crystal; symmetry; system; experiment; functional; remark; result
Hf-Fe-Pd compound HfFePd₆; P4/mmm; -; -; HSE06; not the ground state; "spin polarization near the Fermi level -6.00 %; highest spin magnetic moment among all atomic sites 3.913 μB"
ordered NiGe₀.₇₅Si₀.₂₅; P2₁/m; for T = 600 K; -; r2SCAN; -; "median mean free path Λ of thermal energy carriers 12 nm; median v_g of heat-carrying phonons 3.0 km/s; median relaxation time τ of the heat carriers 3.7 ps"
barium cobalt oxide (Ba₂CoO₄); P2₁/c; -; -; r2SCAN+U and HSE06; -; ω_LO,max 737 1/cm
Zr-Cu-Bi compound Zr₆CuBi₂; P6̄2m; -; -; PBEsol + SOC; -; "λ_e-ph 0.37; percentage of the electron-phonon coupling constant λ from the three lowest branches 19 %; superconducting critical temperature T_c 0.15 K; anisotropic superconducting transition temperature 0.17 K; McMillan T_c 0.17 K; Tc (Allen-Dynes) 0.17 K"
PuSeF; P2₁/m; -; -; r2SCAN; -; "principal EFG component V_zz at the Se site -2.94 ×10²¹ V/m²; Se quadrupolar asymmetry parameter η_Q 0.96; principal EFG component V_zz at the F site -2.00 ×10²¹ V/m²; F quadrupolar asymmetry parameter η_Q 0.13"
P6₃mc CdSe (101̄0) deposited on R3̄m LaCuO₂ (011̄2); -; -; -; r2SCAN+rVV10; -; "work of interfacial separation 0.660 J m⁻²; shortest interatomic distance across the interface 2.22 angstrom; dipole potential step across the interface 1.19 eV"
BaGd2O4; Pnma; (001) surface, ending in O over O and Ba, from the bulk band edges; -; HSE06; -; conduction band minimum below the vacuum level 0.96 eV
Nb4C2SiSn; P-6m2; neutral Nb-on-Si antisite, 32-atom cell; -; HSE06; -; D(E) averaged from about 0.4 eV below to about 0.4 eV above E_F 0.407 states/eV per atom
Y5C; R-3m; -; -; r2SCAN+D3(BJ); -; wavenumber of the lowest-lying optical phonon at the Brillouin zone centre (negative if imaginary) 27.49 1/cm
Sr₃Fe₂TeO₉; P3̄m1; -; -; r2SCAN+U; -; net spin moment 0.00 Bohr magnetons per atom
Ga₂Al₂N₃Sb; Cm; -; -; PBEsol; -; volume 16.7 Å³/atom
CO₂; P4₂/mnm; -; CO2 (solid, Pa-3): density 1.56 g/cm³ (solid); optB86b-vdW; -; calculated density 1.68 g/cm^3
ordered Mg₀.₂₅Cd₀.₇₅Te; I4̄2m; -; -; r2SCAN+rVV10; -; "computed smallest direct band-gap energy E_g,dir 1.64 eV; computed E_g^SOC 1.38 eV"
hafnium platinum silicide (HfPtSi); Pnma; (210) face; -; r2SCAN; -; specific surface energy 1.86 J m⁻²
Te₂SeSO₈; Cm; ε_[010] = +0.5%, uniaxial; -; r2SCAN; -; "maximum distance from O to its first-shell neighbors 2.060 angstrom; avg. transverse strain ε_T -0.088 %"
Na2AgInF6; R3; -; -; r2SCAN; -; "K/G 3.45; v_l 3.87 km/s; shear sound velocity 1.77 km/s; Debye velocity 2.00 km/s; characteristic Debye temperature Θ 244 K; minimum phonon thermal conductivity 0.69 W m⁻¹ K⁻¹"
Nb-Cr-Co compound NbCrCo; Imma; at 12 gigapascals; -; HSE06; -; wavenumber of the lowest-lying optical phonon at the Brillouin zone centre (negative if imaginary) -101.0 1/cm
NaAcTe2; -; (11-20) film, about 9 Å thick ({110} on the underlying cubic axes), with Bi for the outermost Ac; -; r2SCAN; -; computed minimum direct energy gap 1.470 eV
tin niobium oxide (SnNbO₄); Cm; -; -; r2SCAN shifted to the HSE06 gap; -; "computed optical absorption onset relative to E_g 0.44 eV; photon energy hν at the 10 per micron onset of direct absorption 3.10 eV; absorption coefficient at 589 nm from direct transitions 0.00 per μm; ideal solar cell efficiency for a 0.5 μm thick absorber with direct absorption only 11.8 %"
Ba-Mn-Sn compound BaMn₂Sn₂; I4/mmm; sheared by +2.25% between the [100] and [001] axes; -; PBEsol+SOC; -; net spin moment 0.00 Bohr magnetons per atom
sodium lithium niobium bromide (NaLiNbBr₆); P3̄1c; -; -; HSE06; -; computed VBM–CBM gap 1.28 eV
Nb2WO8; Cm; -; -; HSE06; -; computed smallest direct band-gap energy E_g,dir 3.62 eV
x-Ca₂SiO₄; P2₁/c; for T = 300 K; -; r2SCAN; -; "median mean free path Λ of thermal energy carriers 3.8 nm; median v_g of heat-carrying phonons 2.6 km/s; median relaxation time τ of the heat carriers 1.5 ps"
Fr2GaCl5; I4mm; -; -; r2SCAN+rVV10; -; "effective mass of electrons in the (001) plane 0.60 m_e; electron effective mass along c 0.86 m_e"